Compound, Space group, System, Method, Formation energy [eV per atom]
CoPd7, "Fm-3m, No. 225", -, PET-OMat-S (machine-learned potential), 0.02
SrCaCuS3, Cmcm, -, DFT-r2SCAN, -1.63
CaVSbO6, P-31c, -, DFT-r2SCAN, -2.36
TiNbGe, I4/mmm, -, DFT-r2SCAN, -0.58
LaYRh2, P4/mmm, -, DFT-r2SCAN, -0.75
InTaO4, "F-43m, No. 216", -, OFR2, -2.15
Mg2Ti3O8, P-1, no spin, PBE0, -3.10
Mg8Au3Sn2, "Cmmm, No. 65", -, DFT-r2SCAN, -0.37